DFT results

Formula; Symmetry; Method; Strain at the best match to Si(001) that keeps its symmetry [%]; Smallest cell that fits Si(001) within 2% [Å²]; Strain at the best simple match to Si(001) that keeps its symmetry [%]; Strain at the best simple match to Si(001) [%]
Rb2K2Ge9; I4mm; r2SCAN; 0.5; 59; 0.5; 0.5